compound  symmetry  functional  result
Ca1 La1 N1 O1  P4/mmm  r2SCAN  Vzz(Ca) -4.27 ×10²¹ V/m²; Ca-site field-gradient asymmetry parameter 0.00; size of the Ca NMR quadrupolar coupling CQ 4.21 MHz; position of the highest-frequency peak in the calcium NQR spectrum 0.903 MHz; Vzz(La) 9.71 ×10²¹ V/m²; La-site field-gradient asymmetry parameter 0.00
Al1 Ge6 La2  C2/m  r2SCAN  Vzz(La) -3.46 ×10²¹ V/m²; La-site field-gradient asymmetry parameter 1; size of the La NMR quadrupolar coupling CQ 17.2 MHz; position of the highest-frequency peak in the lanthanum NQR spectrum 3.30 MHz; Vzz(Al) -1.43 ×10²¹ V/m²; Al-site field-gradient asymmetry parameter 0.90
C40H24N6O8Zn2  P-1  r²SCAN+rVV10  Vzz(Zn) -5.85 ×10²¹ V/m²; Zn-site field-gradient asymmetry parameter 0.64; size of the Zn NMR quadrupolar coupling CQ 17.3 MHz; position of the highest-frequency peak in the zinc NQR spectrum 4.85 MHz
Cr1 O1 Se2 U1  C2/m  r2SCAN  Vzz(O) 2.64 ×10²¹ V/m²; O-site field-gradient asymmetry parameter 0.12; size of the O NMR quadrupolar coupling CQ 1.63 MHz; position of the highest-frequency peak in the oxygen NQR spectrum 0.489 MHz
As2 Cu2 O4 Se2 Y1  C2/m  r2SCAN  Vzz(Y) 3.26 ×10²¹ V/m²; Y-site field-gradient asymmetry parameter 0.42; Vzz(Cu) 2.06 ×10²¹ V/m²; Cu-site field-gradient asymmetry parameter 0.53; size of the Cu NMR quadrupolar coupling CQ 11.0 MHz; position of the highest-frequency peak in the copper NQR spectrum 5.74 MHz
As6 Ca3 Hf2 Sc1  C2/m  r2SCAN  Vzz(Sc) -0.62 ×10²¹ V/m²; Sc-site field-gradient asymmetry parameter 0.00; size of the Sc NMR quadrupolar coupling CQ 3.27 MHz; position of the highest-frequency peak in the scandium NQR spectrum 0.701 MHz; Vzz(Hf) -3.20 ×10²¹ V/m²; Hf-site field-gradient asymmetry parameter 0.01
MgRh4Ga3  Pmmm  r2SCAN  Vzz(Mg) 0.57 ×10²¹ V/m²; Mg-site field-gradient asymmetry parameter 0.86; size of the Mg NMR quadrupolar coupling CQ 2.76 MHz; position of the highest-frequency peak in the magnesium NQR spectrum 0.748 MHz
Cs2CuAuBr2Cl4  I4/mmm  r²SCAN+rVV10  Vzz(Cs) 1.88 ×10²¹ V/m²; Cs-site field-gradient asymmetry parameter 0.00; size of the Cs NMR quadrupolar coupling CQ 0.156 MHz; position of the highest-frequency peak in the cesium NQR spectrum 0.033 MHz; Vzz(Cu) -5.16 ×10²¹ V/m²; Cu-site field-gradient asymmetry parameter 0.00
Al1 Pd2 Sn1  P4/mmm  r2SCAN  Vzz(Pd) -0.88 ×10²¹ V/m²; Pd-site field-gradient asymmetry parameter 0.00; size of the Pd NMR quadrupolar coupling CQ 14.1 MHz; position of the highest-frequency peak in the palladium NQR spectrum 4.23 MHz; Vzz(Al) 1.39 ×10²¹ V/m²; Al-site field-gradient asymmetry parameter 0.00
Hf1 Mo14 Ta1  Cmmm  r2SCAN  Vzz(Hf) -1.64 ×10²¹ V/m²; Hf-site field-gradient asymmetry parameter 0.72; size of the Hf NMR quadrupolar coupling CQ 134 MHz; position of the highest-frequency peak in the hafnium NQR spectrum 27.1 MHz; Vzz(Ta) -2.36 ×10²¹ V/m²; Ta-site field-gradient asymmetry parameter 0.06
Ca1 O7 Rb2 Ta2  I4/mmm  r2SCAN  Vzz(Rb) 3.25 ×10²¹ V/m²; Rb-site field-gradient asymmetry parameter 0.00; size of the Rb NMR quadrupolar coupling CQ 10.5 MHz; position of the highest-frequency peak in the rubidium NQR spectrum 5.25 MHz; Vzz(Ca) 0.23 ×10²¹ V/m²; Ca-site field-gradient asymmetry parameter 0.00
Ag1 Ga1 O2  Pna21  r2SCAN  Vzz(Ag) 6.15 ×10²¹ V/m²; Ag-site field-gradient asymmetry parameter 0.99; Vzz(Ga) 0.47 ×10²¹ V/m²; Ga-site field-gradient asymmetry parameter 0.67; size of the Ga NMR quadrupolar coupling CQ 1.96 MHz; position of the highest-frequency peak in the gallium NQR spectrum 1.05 MHz
Ag1 Hf1 Pd1 Ti1  P4mm  r2SCAN  Vzz(Ag) -6.42 ×10²¹ V/m²; Ag-site field-gradient asymmetry parameter 0.00
SrGdAgSe2S  Cmcm  r²SCAN+rVV10  Vzz(S) -4.22 ×10²¹ V/m²; S-site field-gradient asymmetry parameter 0.72; size of the S NMR quadrupolar coupling CQ 7.09 MHz; position of the highest-frequency peak in the sulfur NQR spectrum 3.84 MHz
BaPd5Au7  Imm2  r2SCAN  Vzz(Ba) 1.49 ×10²¹ V/m²; size of the Ba NMR quadrupolar coupling CQ 8.50 MHz; position of the highest-frequency peak in the barium NQR spectrum 4.28 MHz
MgCrV(PO4)2F2  P-1  r²SCAN+U  Vzz(Mg) 1.58 ×10²¹ V/m²; Mg-site field-gradient asymmetry parameter 0.52; size of the Mg NMR quadrupolar coupling CQ 7.62 MHz; position of the highest-frequency peak in the magnesium NQR spectrum 2.18 MHz; Vzz(Cr) 4.84 ×10²¹ V/m²; Cr-site field-gradient asymmetry parameter 0.20